DFT results

MgBe$_2$Zn$_2$Te$_5$ (R3m) was studied in DFT-PBEsol, where its elastic Debye temperature equals 237.2 K.
Within DFT-PBEsol, LuCuO3 (Pnma) is found to have an elastic Debye temperature of 406.0 K.
Within DFT-PBEsol, V$_{15}$Co (Cmmm) is found to have an elastic Debye temperature of 337.8 K.
B$_{12}$SiC (R3m) was studied in PET-OMat-S (machine-learned potential), where its elastic Debye temperature equals 1202 K.